{"compound": "TaPd8", "space_group": "I4/mmm", "method": "PBEsol+DMFT", "electronic specific heat coefficient Cel/T [mJ/(mol K²)]": 7.686}
{"compound": "BiMnSn2Se5", "space_group": "Cmc21", "method": "r2SCAN+rVV10", "energy above hull (E_hull) [meV atom⁻¹]": 101, "cohesive energy [eV per atom]": 3.40, "N(EF) [per eV per atom]": 0.33, "bare Sommerfeld coefficient [mJ/(mol K²)]": 7.02, "ρ [g/cc]": 6.17, "ΔEf with SOC [eV per atom]": -0.429}
{"compound": "Ba3CaPt2O9", "space_group": "C2/c", "method": "r²SCAN", "energy above hull (E_hull) [meV atom⁻¹]": 3, "cohesive energy [eV per atom]": 5.04, "N(EF) [per eV per atom]": 0.44, "bare Sommerfeld coefficient [mJ/(mol K²)]": 15.8, "ρ [g/cc]": 7.30, "ΔEf with SOC [eV per atom]": -2.060}
{"compound": "amorphous Si0.545N0.455:H (23 at.% H, 2.465 g/cc)", "method": "r2SCAN+rVV10", "remark": "a learned potential made the glass", "vibrational contribution to the entropy at 300 K [k_B per atom]": 1.26, "vibrational zero-point energy [meV atom⁻¹]": 131}
{"compound": "Al5MoRh4", "space_group": "P4/mmm", "method": "PBEsol+DMFT", "electronic specific heat coefficient Cel/T [mJ/(mol K²)]": 15.89}
{"compound": "YTi2B2", "space_group": "I4/mmm", "system": "on the lattice of LaTi2B2", "method": "PBEsol+DMFT", "electronic specific heat coefficient Cel/T [mJ/(mol K²)]": 13.545}
{"compound": "ZrMnAs", "space_group": "P-62m", "method": "r²SCAN", "energy above hull (E_hull) [meV atom⁻¹]": 26, "cohesive energy [eV per atom]": 4.79, "N(EF) [per eV per atom]": 0.50, "bare Sommerfeld coefficient [mJ/(mol K²)]": 3.57, "ρ [g/cc]": 7.32}
{"compound": "IrB3", "space_group": "P63/mmc", "method": "r²SCAN", "energy above hull (E_hull) [meV atom⁻¹]": 110, "cohesive energy [eV per atom]": 6.45, "N(EF) [per eV per atom]": 0.41, "bare Sommerfeld coefficient [mJ/(mol K²)]": 3.92, "ρ [g/cc]": 10.93, "ΔEf with SOC [eV per atom]": -0.020}